Task: estimate the DFT-PBEsol result for FeCo7 (space group P-6m2).
Answer: volume of the conventional unit cell (Z = 1) 83.61 Å³ and volume per atom 10.45 Å³

Task: estimate the LAK result for Ba6Al4(B6O13)(B6O14)(BO3)2 (space group P-1).
Answer: cell volume V 1450 Å³ and number of formula units Z 2

Q: What does DFT-r2SCAN give for Cd2SSe (space group Pmn21)?
A: The cell volume V is 216.9 Å³, the number of formula units Z is 2 and the volume per atom is 27.12 Å³.

Q: What does DFT-r2SCAN give for In2O3 (space group C2/m)?
A: The unit cell volume (Z = 6) is 367.3 Å³.

Q: What does DFT-r2SCAN give for NbPtGe (space group P21/m)?
A: The unit-cell volume is 290.3 Å³, the number of formula units Z is 6 and the volume per atom is 16.13 Å³.

Q: What does DFT-r2SCAN give for ScZr2N3 (space group P-3m1)?
A: The volume of the conventional unit cell (6 atoms) is 70.98 Å³.

Q: What does Stillinger-Weber (force field) give for ordered ZnS0.5Se0.25Te0.25 (space group I-42m)?
A: The cell volume V is 365.3 Å³, the number of atoms in the cell is 16 and the volume per atom is 22.83 Å³.

Q: What does DFT-r2SCAN give for BiGaCl6 (space group R-3)?
A: The conventional cell volume (hexagonal axes, 24 atoms) is 600.2 Å³.

Q: What does r2SCAN+U+rVV10 give for TiCl3 (space group P-1)?
A: The unit cell volume (Z = 2) is 192.8 Å³.

Q: What does DFT-r2SCAN give for Mg6PdIn3 (space group P21/m)?
A: The unit cell volume (Z = 2) is 421.8 Å³ and the volume per atom is 21.09 Å³.

Q: What does MACE-MPA-0 (machine-learned potential) give for Ge7Sn (space group Cm)?
A: The cell volume is 397.7 Å³ and the number of formula units Z is 2.

Task: estimate the HSE12s result for YGe2 (space group P6/mmm).
Answer: cell volume 64.59 Å³, number of atoms in the cell 3 and volume per atom 21.53 Å³

Q: What does DFT-HSE06 give for AgThNb2O3N3 (space group R3)?
A: The unit cell volume (hexagonal axes, 30 atoms) is 388.5 Å³ and the volume per atom is 12.95 Å³.

Task: estimate the DFT-r2SCAN result for Sc2(SeO3)(SeO4)(TeO3) (space group P21/c).
Answer: volume of the unit cell 888.6 Å³ and number of atoms in the cell 60

Task: estimate the r2SCAN+D3(BJ) result for Br3F (space group Cmc21).
Answer: unit cell volume (Z = 4) 443.5 Å³

Q: What does DFT-PBE give for Zr5FeSb3 (space group P63/mcm)?
A: The volume of the conventional unit cell is 375.5 Å³ and the number of atoms in the cell is 18.